Within PBEsol, Y2CoWO6 in R-3 (on the lattice of Y2CoCrO6) (remark: doubtful) is found to have a magnetic moment of 0.30 μB/atom. Within r2SCAN, AlGa₃O₁₆Sm₄Sr₄ in C2 (remark: 4f moments left out) is found to have a magnetic moment of 0.00 μB/atom. Li3BN2 in P21/c was studied in r2SCAN, where its hole Frohlich coupling equals 4.41, its hole polaron binding equals 321 meV and its mean longitudinal polar phonon equals 68 meV. Ag₆AlZn in P-6m2 was studied in r2SCAN, where its absorption of a small sphere in water (400 to 700 nm) equals 26 μm²/μm³ and its absorption of a small sphere in water (700 to 1350 nm) equals 1.2 μm²/μm³.